Calculated properties

Ti3Fe5 [P4/mmm] | r2SCAN meta-GGA | absorptive part of the interband relative permittivity at 0.5 eV 54 | absorptive part of the interband relative permittivity at 0.75 eV 47 | absorptive part of the interband relative permittivity at 1 eV 29 | absorptive part of the interband relative permittivity at 1.25 eV 26 | absorptive part of the interband relative permittivity at 1.5 eV 23 | absorptive part of the interband relative permittivity at 2 eV 18
EuRuB [P4/nmm] | r2SCAN+rVV10 | absorptive part of the interband relative permittivity at 0.5 eV 40 | absorptive part of the interband relative permittivity at 0.75 eV 23 | absorptive part of the interband relative permittivity at 1 eV 11 | absorptive part of the interband relative permittivity at 1.25 eV 8.6 | absorptive part of the interband relative permittivity at 1.5 eV 7.2 | absorptive part of the interband relative permittivity at 2 eV 6.4
NaCl-type terbium antimonide | r2SCAN+rVV10 | absorptive part of the interband relative permittivity at 0.5 eV 2.9 | absorptive part of the interband relative permittivity at 0.75 eV 2.9 | absorptive part of the interband relative permittivity at 1 eV 14 | absorptive part of the interband relative permittivity at 1.25 eV 15 | absorptive part of the interband relative permittivity at 1.5 eV 13 | absorptive part of the interband relative permittivity at 2 eV 11
La2BeSiN [P21/m] | r2SCAN meta-GGA | absorptive part of the interband relative permittivity at 0.5 eV 16 | absorptive part of the interband relative permittivity at 0.75 eV 15 | absorptive part of the interband relative permittivity at 1 eV 18 | absorptive part of the interband relative permittivity at 1.25 eV 18 | absorptive part of the interband relative permittivity at 1.5 eV 12 | absorptive part of the interband relative permittivity at 2 eV 11
La6GeAs2Se3 [C2/m] | r2SCAN+rVV10 | absorptive part of the interband relative permittivity at 0.5 eV 1.4 | absorptive part of the interband relative permittivity at 0.75 eV 0.83 | absorptive part of the interband relative permittivity at 1 eV 1.3 | absorptive part of the interband relative permittivity at 1.25 eV 3.3 | absorptive part of the interband relative permittivity at 1.5 eV 4.7 | absorptive part of the interband relative permittivity at 2 eV 4.3
YTa2Ga2 [I4/mmm] | r2SCAN meta-GGA | absorptive part of the interband relative permittivity at 0.5 eV 30 | absorptive part of the interband relative permittivity at 0.75 eV 13 | absorptive part of the interband relative permittivity at 1 eV 11 | absorptive part of the interband relative permittivity at 1.25 eV 21 | absorptive part of the interband relative permittivity at 1.5 eV 15 | absorptive part of the interband relative permittivity at 2 eV 11
Sc6CoSb2 [P-62m] | r2SCAN meta-GGA | absorptive part of the interband relative permittivity at 3 eV 12 | absorptive part of the interband relative permittivity at 5 eV 8.1
Ca2Pd12P7 [P-3] | r2SCAN meta-GGA | absorptive part of the interband relative permittivity at 0.5 eV 52 | absorptive part of the interband relative permittivity at 0.75 eV 40 | absorptive part of the interband relative permittivity at 1 eV 40 | absorptive part of the interband relative permittivity at 1.25 eV 31 | absorptive part of the interband relative permittivity at 1.5 eV 25 | absorptive part of the interband relative permittivity at 2 eV 16
YNi5Ga7 [Imm2] | r2SCAN meta-GGA | absorptive part of the interband relative permittivity at 0.5 eV 94 | absorptive part of the interband relative permittivity at 0.75 eV 62 | absorptive part of the interband relative permittivity at 1 eV 46 | absorptive part of the interband relative permittivity at 1.25 eV 33 | absorptive part of the interband relative permittivity at 1.5 eV 24 | absorptive part of the interband relative permittivity at 2 eV 15
Y6RhS5 [C2/m] | r2SCAN meta-GGA | absorptive part of the interband relative permittivity at 3 eV 5.9 | absorptive part of the interband relative permittivity at 5 eV 5.2
ZrCoCu [Cmcm] | r2SCAN meta-GGA | absorptive part of the interband relative permittivity at 0.5 eV 79 | absorptive part of the interband relative permittivity at 0.75 eV 40 | absorptive part of the interband relative permittivity at 1 eV 34 | absorptive part of the interband relative permittivity at 1.25 eV 32 | absorptive part of the interband relative permittivity at 1.5 eV 33 | absorptive part of the interband relative permittivity at 2 eV 29
LiMn3S4F2 [P-3m1] | r2SCAN+rVV10 | absorptive part of the interband relative permittivity at 0.5 eV 3.5 | absorptive part of the interband relative permittivity at 0.75 eV 7.8 | absorptive part of the interband relative permittivity at 1 eV 5.1 | absorptive part of the interband relative permittivity at 1.25 eV 3.5 | absorptive part of the interband relative permittivity at 1.5 eV 5.5 | absorptive part of the interband relative permittivity at 2 eV 6.1
Ti2Ni4Cu3 [P-3m1] | r2SCAN meta-GGA | absorptive part of the interband relative permittivity at 3 eV 21 | absorptive part of the interband relative permittivity at 5 eV 7.6
Zr3PdAu2Al3 [P-62m] | r2SCAN meta-GGA | absorptive part of the interband relative permittivity at 0.5 eV 25 | absorptive part of the interband relative permittivity at 0.75 eV 36 | absorptive part of the interband relative permittivity at 1 eV 37 | absorptive part of the interband relative permittivity at 1.25 eV 39 | absorptive part of the interband relative permittivity at 1.5 eV 26 | absorptive part of the interband relative permittivity at 2 eV 21
La3GaSi [P21/m] | r2SCAN meta-GGA | absorptive part of the interband relative permittivity at 3 eV 12 | absorptive part of the interband relative permittivity at 5 eV 8.5
Sc2Mg3Hf2 [Cmmm] | r2SCAN meta-GGA | absorptive part of the interband relative permittivity at 3 eV 12 | absorptive part of the interband relative permittivity at 5 eV 4.1